Simulation summary

r²SCAN gives the (010) monoclinic DyP<sub>5</sub> surface in #11 (P-terminated, with P and P beneath, from the bulk band edges) (remark: 4f levels left out) a surface ionisation energy of 5.4 eV.

HSE06 gives the (110) surface of petedunnite (CaZnSi2O6) in C2/c (ending in O (out of SiO2) over SiO (out of SiO2) and O, from the bulk band edges) a surface ionisation energy of 9.1 eV.